| Crystal | Symmetry | Case | Method | Remark | Result | experiment |
|---|---|---|---|---|---|---|
| NiIrSn8 | C222 | - | DFT-PBEsol | - | formation energy -0.21 eV/atom | - |
| TiMo$_2$Te$_6$ | C2/m, monoclinic | - | r²SCAN+rVV10 | - | formation energy -0.41 eV/atom | - |
| Ca$_2$VO$_4$Cl | Pbcm, orthorhombic | - | DFT-r2SCAN | - | bulk modulus 64 GPa | - |
| Rh (111)/Pd$_2$Si (0001) | - | - | r²SCAN+rVV10 | this method failed its lab check | work of separation 3.62 J/m²; work of adhesion (at most twice the metal's surface energy) 3.62 J/m²; contact angle 69 degrees | - |
| Cu3Mo2O8(OH)2 | P-1 | - | r²SCAN+U | - | electrons per atom (filled shells, H 1s) 0.3; band centre from the valence band top (filled shells, H 1s) -6.30 eV | - |
| Bi$_2$O$_2$Se (101)/MgSe (100) interface | - | - | r²SCAN+rVV10 with HSE06 band edges | - | valence offset (film less substrate) -0.16 eV | - |
| AuInSe$_2$ | I$\bar{4}$2m, tetragonal | - | r²SCAN + spin-orbit coupling | - | undoped conductivity over relaxation time (a, 900 K) 0.00016 ×10¹⁸ per Ω m s; undoped conductivity over relaxation time (c, 900 K) 0.00025 ×10¹⁸ per Ω m s | - |
| V4C2PS | P-6m2 | neutral S-on-C antisite, 32-atom cell | LAK | - | density of states within about 0.4 eV of the Fermi level 0.601 states/eV per atom | - |
| wurtzite BeO | P63mc | - | vdW-DF3-opt2 | without LO-TO splitting | highest zone-center phonon 878 cm-1 | highest zone-centre phonon = 1097 cm⁻¹ (bromellite, Raman) |
| KCu$_7$CdO$_2$(SeO$_3$)$_2$Cl$_9$ | C2/m, monoclinic | - | DFT-HSE06 | - | sizes of the largest moments within atomic spheres (Cu) 0.74 μB; sizes of the largest moments within atomic spheres (O) 0.14 μB | - |
| silane | I$\bar{4}$3m, cubic | - | HSE06+BSE | - | binding energy of the lowest direct exciton 1.995 eV; energy of the lowest bright exciton 6.359 eV; onset of strong absorption (10 per μm) 6.093 eV; reflectance at 589 nm 7.058 %; refractive index at 589 nm 1.724 | - |
| palladium(II) chloride | P2$_1$/c, monoclinic | - | r²SCAN+rVV10 | - | exfoliation energy 17.2 meV/Å²; exfoliation energy 71 meV/atom; layer ionisation energy 6.69 eV; layer electron affinity 5.49 eV | - |
| AgSeS | P2/m, monoclinic | - | DFT-r2SCAN | - | width of hyperbolic range 0.00 eV; mean interband ε2 from 800 to 2500 nm 6.1 | - |
| Ti4GeN3 | P63/mmc | - | DFT-r2SCAN | - | shear modulus 140 GPa; Young's modulus 347 GPa | - |
| Cs$_2$MnSe$_2$ | Ibam, orthorhombic | - | r²SCAN+rVV10 and HSE06 | - | highest polar longitudinal frequency 234 cm-1 | - |
| Cd4Sb2S | I4/mmm | - | DFT (LDA) | - | density of states within about 0.2 eV of the Fermi level 0.399 states/eV per atom | - |
| Mg$_5$Zn$_2$O$_7$ (401) surface | C2/m, monoclinic | - | DFT-r2SCAN | - | surface ionization energy 4.70 eV | - |
| HgIn$_2$SnI$_4$ | C2/m, monoclinic | - | r²SCAN+rVV10 | - | distance to the next valence band 0.79 eV | - |
| CaGe$_3$S$_4$ | Cmcm, orthorhombic | electrons as charge carriers | HSE06 + spin-orbit coupling | - | highest power factor over relaxation time (with a coefficient of at least 100 microvolt per K, 300 K) 5.3 ×10¹⁰ W/(m K² s) | - |
| chalcopyrite MgSiAs2 | I-42d | neutral As vacancy, As-rich | DFT-r2SCAN | - | unrelaxed formation energy 3.42 eV; change of net moment 1 μB | - |
| FeAm$_3$O$_6$ | Cmc2$_1$, orthorhombic | - | r²SCAN+U | - | electron mass (along c) 5.0 m_e; electron mass (along a) 17 m_e | - |
| Rb$_3$InBi$_2$ | Ibam, orthorhombic | - | r²SCAN+rVV10 | - | field gradient Vzz (In) 0.93 ×10²¹ V/m²; field gradient's asymmetry (In) 0.93; quadrupole coupling size (In) 17.4 MHz; highest NQR line (In) 2.68 MHz; field gradient Vzz (Bi) -59.2 ×10²¹ V/m²; field gradient's asymmetry (Bi) 0.15 | - |
| Cd$_3$SeS$_2$ (010) surface | Fdd2, orthorhombic | Cd$_2$SeS-terminated, with Cd beneath | r²SCAN+rVV10 | - | surface energy 0.53 J/m2 | - |
| PoAlGaSe4 | I-4 | - | DFT-r2SCAN | - | lowest optical phonon at the zone centre (negative if imaginary) 79.43 cm⁻¹; mean electronic relative permittivity 7.638; long-wavelength refractive index (mean over directions) 2.764; birefringence (extraordinary less ordinary index) -0.459 | - |
| Sr2GaAl2 | C2/m | - | DFT-r2SCAN | - | formation energy -0.34 eV/atom | - |
| FeSb3 | Im-3 | - | DFT-r2SCAN | - | density 7.18 g/cm³; cohesive energy 3.03 eV/atom; states at Fermi level 0.16 per eV per atom | - |
| V$_2$Fe$_3$Ni$_4$ | C2/m, monoclinic | - | DFT-r2SCAN | - | magnetisation 0.75 T; spin polarisation at Fermi level -36 % | - |
| Am3O4Br | Cmcm | - | DFT-r2SCAN | - | mean Bader basin volume (Am) 19.2 Å³; mean Bader basin volume (O) 14.7 Å³; mean Bader basin volume (Br) 34.4 Å³ | - |
| Hf6PdIn2 | P-62m | - | DFT-r2SCAN | - | interband ε2 (0.5 eV) 45; interband ε2 (0.75 eV) 32; interband ε2 (1 eV) 21; interband ε2 (1.25 eV) 19; interband ε2 (1.5 eV) 21; interband ε2 (2 eV) 20 | - |
| K$_2$SrPbSn$_2$O$_7$ | P3, trigonal | - | DFT-PBEsol | - | calculated smallest direct gap 2.891 eV | - |
| Bi4Te3 | R-3m | - | r²SCAN+rVV10 | metallic, and in good metals electrons carry most of the heat | bulk over shear modulus 1.75; longitudinal sound speed 2.64 km/s; transverse sound speed 1.51 km/s; mean sound speed 1.67 km/s; Debye temperature 152 K; minimum lattice thermal conductivity 0.29 W/(m K) | - |
| potassium bismuth sulfide | R$\bar{3}$m, rhombohedral | nickel replacing bismuth (NiBi) | r²SCAN+rVV10 with HSE06 band edges | further charges may be stable | transition level above valence band (+3/+2) 0.31 eV; transition level below conduction band (+3/+2) 1.83 eV; transition level above valence band (+2/0) 0.63 eV; transition level below conduction band (+2/0) 1.51 eV; transition level above valence band (0/-1) 0.63 eV; transition level below conduction band (0/-1) 1.50 eV | - |